crystal & space group & system & theory & remark & result \\
\hline
CsZnTlF4 & I4mm & under uniaxial strain of +3% in the [001] direction & DFT (LDA) & - & calculated minimum direct band gap 4.217 eV \\
AlB7N8 & P3m1 & under biaxial strain of +1% in the (0001) plane & DFT-PBEsol & - & lowest ω_opt(Γ) (< 0 if imaginary) 128.8 cm-1; κ_l,avg (300 K) 230.4 W/m-K; phonon thermal conductivity perpendicular to the c-axis at 300 K 294.6 W/m-K; lattice thermal conductivity κ_L along c at 300 K 102.0 W/m-K; lattice thermal conductivity (κ_xx + κ_yy + κ_zz)/3 at 300 K with one isotope per element 301.2 W/m-K \\
TaNiRuRh & Pmmm & - & DFT (r2SCAN) & - & Ta 5d partial density of states at the Fermi level per eV per Ta atom 0.23; Ni 3d partial density of states at the Fermi level per eV per Ni atom 0.71; Ru 4d partial density of states at the Fermi level per eV per Ru atom 0.99; Rh 4d partial density of states at the Fermi level per eV per Rh atom 0.80 \\
MnPtSe4 & C2/m & - & PBEsol+DMFT & not the ground state & largest paramagnetic-state d-shell local moment at long times 3.494 μ_B; largest instantaneous d-shell moment m_inst 3.693 μ_B \\